Computed values

W₇₆Si₂₄ glass (at.%)
functional: r²SCAN
remark: a learned potential made the glass
specific mass: 15.8 g/cc

Co₂FeSi (space group Fm-3m)
functional: r²SCAN
volumetric mass density: 7.63 g/cc
energy above the convex hull of competing phases: -54 meV atom⁻¹
cohesive energy (E_coh): 5.11 eV atom⁻¹
N(EF): 0.17 per eV per atom

Dy₃Ni₄Si₄ (space group Immm)
functional: r²SCAN
volumetric mass density: 7.68 g/cc
energy above the convex hull of competing phases: 0 meV atom⁻¹
N(EF): 0.61 per eV per atom

TiVMn₂ (space group Fm-3m)
functional: r²SCAN
volumetric mass density: 6.64 g/cc